Computed values

DFT-LDA run on Al3ScO6 (R-3) finished: unit-cell volume (hexagonal axes) = 568.2 Å³, number of atoms in the cell = 60
r2SCAN meta-GGA run on Tl2TaV5O16 (Pm) finished: volume of the conventional unit cell = 341.8 Å³, number of atoms in the cell = 24
GGA-PBEsol run on Cd4GeSTe4 (I4mm) finished: unit-cell volume (20 atoms) = 534.7 Å³
GGA-PBEsol run on MgO (Fm3̄m) finished: volume of the conventional unit cell = 74.60 Å³, number of atoms in the cell = 8